When cubic SrAuBi in F-43m, #216 is calculated with TM, the cell volume V (12 atoms) is 354.7 Å³.
We ran SevenNet-l3i5 (machine-learned potential) on cubic Sr2TiGeO6 in Fm-3m, #225 and found that its cell volume V (Z = 4) is 472.6 Å³.
When D1a WNi4 is calculated with PET-OMat-S (machine-learned potential), the cell volume V is 116.7 Å³, the number of formula units Z is 2 and the volume per atom is 11.67 Å³.
We ran r2SCAN on trigonal KTiIO6 in P312, #149 and found that its cell volume V (Z = 1) is 137.3 Å³.